Computed values

1. zinc-blende boron monophosphide: DFT-PBE conventional cell volume 94.16 Å³, number of formula units Z 4
2. intermetallic Sc4AuAg2Cd (space group R-3m): DFT (r2SCAN) conventional cell volume (hexagonal axes) 485.2 Å³, number of atoms in the cell 24, volume per atom 20.22 Å³
3. NbAl3 (space group P4/mmm): PET-OMat-S (machine-learned potential) conventional cell volume (Z = 1) 67.42 Å³
4. strontium barium sulfide (Sr4BaS5) (space group I4/mmm): DFT (r2SCAN) conventional cell volume 575.9 Å³, number of formula units Z 2
5. diyttrium triselenide (space group R-3m): HSE06+D3 conventional cell volume (hexagonal axes) 431.1 Å³, number of atoms in the cell 15, volume per atom 28.74 Å³
6. intermetallic PdIn3 (space group Cmcm): DFT (r2SCAN) conventional cell volume (Z = 4) 347.4 Å³
7. gold monoselenide (space group P21/c): r²SCAN+D4 conventional cell volume 180.7 Å³, number of formula units Z 4
8. Ca2SeF2 (space group P-3m1): DFT-PBEsol conventional cell volume (5 atoms) 90.09 Å³